Calculations on Ag2BeSnS4 in I-42m, no. 121 with r2SCAN yield a G of 22.1 GPa, a Young's modulus of 59.7 GPa, a Poisson ratio (ν) of 0.35, a crystallographic density Dx of 4.63 g/cm³, a bulk modulus B of 66.2 GPa and a universal anisotropic index of 1.1.
With r2SCAN, we obtain for MgTiIrIn in P4mm, no. 99 a G of 59.5 GPa, a Young's modulus of 148 GPa, a Poisson ratio (ν) of 0.25, a crystallographic density Dx of 8.88 g/cm³, a bulk modulus B of 91.0 GPa and a universal anisotropic index of 0.91.
With r2SCAN, we obtain for Y3Rh4In in P4/mmm, no. 123 a G of 43.0 GPa, a Young's modulus of 116 GPa, a Poisson ratio (ν) of 0.35, a crystallographic density Dx of 8.70 g/cm³, a bulk modulus B of 127 GPa and a universal anisotropic index of 0.14.
Calculations on C8H13N3O5 in P2_1, no. 4 with r2SCAN+rVV10 yield a G of 7.1 GPa, a Young's modulus of 17.8 GPa, a Poisson ratio (ν) of 0.25, a crystallographic density Dx of 1.58 g/cm³, a bulk modulus B of 10.1 GPa and a universal anisotropic index of 2.7.